Simulation summary

Within PBEsol, GeSe$_{2}$ (germanium diselenide) (P3$_{1}$21) is found to have a frequency of the lowest Γ-point optical mode (negative values denote imaginary frequencies) of 24.69 cm-1.